[DFT-r2SCAN] Ti2ZnGa5 in Cmmm: cell volume V = 246.3 Å³, number of atoms in the cell = 16
[DFT-r2SCAN] KLaHf2Te2O12 in Pc: cell volume V (Z = 2) = 486.7 Å³
[DFT (LDA)] In2AlAs2N in Imm2: cell volume V (12 atoms) = 249.7 Å³, volume per atom = 20.81 Å³
[DFT-r2SCAN] Cs2Ti5O11 in C2/m, monoclinic: cell volume V = 1078 Å³, number of atoms in the cell = 72
[DFT (LDA)] Au3AsSeS2 in Cm, monoclinic: cell volume V = 292.7 Å³, number of atoms in the cell = 14, volume per atom = 20.91 Å³
[SCAN+rVV10] Ir4Sb4Se3S in R3, rhombohedral: cell volume V (hexagonal axes) = 691.4 Å³, number of formula units Z = 3
[DFT-r2SCAN] KNa3SiO4 in P-1, triclinic: cell volume V = 244.1 Å³, number of atoms in the cell = 18, volume per atom = 13.56 Å³
[DFT-PBEsol] Hf4C3N in R-3m, rhombohedral: cell volume V (hexagonal axes) = 289.4 Å³, number of atoms in the cell = 24, volume per atom = 12.06 Å³
[DFT-PBEsol] Sn3P4 in P6_3/m, hexagonal: cell volume V (14 atoms) = 410.4 Å³, volume per atom = 29.32 Å³
[SevenNet-0 (machine-learned potential)] rock-salt InSb: cell volume V (8 atoms) = 230.8 Å³
[DFT-PBEsol] T′-La2CuO4 in I4/mmm, tetragonal: cell volume V (Z = 2) = 196.5 Å³, volume per atom = 14.03 Å³
[PET-OMat-S (machine-learned potential)] Ba5Zn4Cd2 in Amm2, orthorhombic: cell volume V (Z = 2) = 745.4 Å³
[DFT-HSE06] YF3 in P6_3/mmc, hexagonal: cell volume V = 92.80 Å³, number of atoms in the cell = 8
[DFT-r2SCAN] AgSb2Se3Br in P2_1/m, monoclinic: cell volume V = 406.4 Å³, number of atoms in the cell = 14
[DFT-r2SCAN] Na3Os5Pb2 in P21/m: cell volume V (Z = 8) = 1671 Å³, volume per atom = 20.89 Å³
[DFT-r2SCAN] TiPdIn in P6_3/mmc, hexagonal: cell volume V (6 atoms) = 104.3 Å³, volume per atom = 17.39 Å³
[DFT (LDA)] ZrVSiN in R3m: cell volume V (hexagonal axes) = 154.8 Å³, number of formula units Z = 3
[SOGGA] Ga4CN2O in I-42m, tetragonal: cell volume V (16 atoms) = 186.5 Å³, volume per atom = 11.66 Å³
[PET-OMat-S (machine-learned potential)] AgAl3 in Pmmm, orthorhombic: cell volume V (4 atoms) = 67.37 Å³
[DFT-r2SCAN] CdGaAlSe4 in I-4: cell volume V (14 atoms) = 365.8 Å³, volume per atom = 26.13 Å³
[DFT-r2SCAN] CsLiCdF4 in P4/mmm, tetragonal: cell volume V = 137.8 Å³, number of formula units Z = 1
[DFT (LDA)] Sc3VRu4 in P4/mmm, tetragonal: cell volume V = 118.5 Å³, number of formula units Z = 1, volume per atom = 14.81 Å³
[AM05] HfPdCuSi2 in I-4m2: cell volume V = 145.3 Å³, number of formula units Z = 2
[DFT-HSE06] B3AlP3Sb in Cm: cell volume V (Z = 2) = 242.5 Å³
[DFT-r2SCAN] HfZrTiPd2Ni2As4 in Pm: cell volume V = 181.5 Å³, number of formula units Z = 1
[DFT-r2SCAN] NaTl2Pb in Fm-3m, cubic: cell volume V = 466.4 Å³, number of atoms in the cell = 16, volume per atom = 29.15 Å³
[DFT-r2SCAN] Ba3WO6 in P-1, triclinic: cell volume V (Z = 2) = 347.8 Å³
[HSE12s] Hf3Ti2NbCoSb2 in Amm2: cell volume V (Z = 2) = 339.5 Å³
[DFT-PBEsol] chalcopyrite MgGeP2: cell volume V (16 atoms) = 350.4 Å³
[DFT-PBEsol] InGa2Sb2Bi in P3m1, trigonal: cell volume V (6 atoms) = 189.7 Å³
[DFT-r2SCAN] Cs4MoO5 in C2, monoclinic: cell volume V (20 atoms) = 470.2 Å³
[DFT-r2SCAN] YMgNi in C2/m, monoclinic: cell volume V = 246.5 Å³, number of formula units Z = 4